Computed values

crystal & space group & functional & volume [Å³ per atom] \\
\hline
rhombohedral PtCo$_{3}$Ni & R3m, no. 160 & EAM (force field) & 12 \\
Y2Rh4AlGa3 & Amm2 & PET-MAD-S 1.6 (machine-learned potential) & 18 \\